Ca3SnTe4(2 1 0) surface [Pm-3m] | r²SCAN | surface energy σ 0.5 J m-2
brownmillerite-type Sr2In2O5(2 1 1) surface | r²SCAN | surface energy σ 1.2 J m-2
Mn(PO4)F(1 0 -1) surface [P-1], O termination above PO | r2SCAN+U | surface energy σ 0.8 J m-2
Ba2Pd6GaAl [R-3], (11-20) surface, 10.0 Å film | GGA-PBEsol | surface energy σ 1.1 J m-2
Cs3Sb2Br9(10-10) surface [P-3m1] | r2SCAN+rVV10 | surface energy σ 0.2 J m-2
GdAl2Si2(10-13) surface [P-3m1] | r²SCAN | surface energy σ 0.9 J m-2
Hf2ZrGaN(0 0 1) surface [Cmcm] | r²SCAN | surface energy σ 2.1 J m-2
CrMoO3(10-14) surface [R-3] | r2SCAN+U | surface energy σ 2.0 J m-2
RbSbBrF3(0 0 1) surface [P-1], F termination above Rb | r²SCAN | surface energy σ 0.2 J m-2
Mn2PdPt(1 1 0) surface [Cmmm] | r²SCAN | surface energy σ 1.7 J m-2
Ni7Al(1 0 0) surface [I4/mmm], 7.0 Å film | r2SCAN+rVV10 (remark: doubtful: it includes the strain energy of another functional's geometry) | surface energy σ 2.8 J m-2
chalcopyrite CdGeAs2 [I-42d], (100) surface | r2SCAN+rVV10 | surface energy σ 0.8 J m-2
FeCo2B(0 1 1) surface [Pnma] | r²SCAN | surface energy σ 2.7 J m-2
TlCuSe(1 0 0) surface [P4/nmm], a half-occupied layer of TlCuSe termination above TlCuSe | r2SCAN+rVV10 | surface energy σ 0.3 J m-2
ScCrS3(0001) surface [R-3], Cr termination above 3 S | r²SCAN | surface energy σ 0.4 J m-2
Cs2ZrW3O12(1 0 0) surface [C2] | r2SCAN+rVV10 | surface energy σ 2.4 J m-2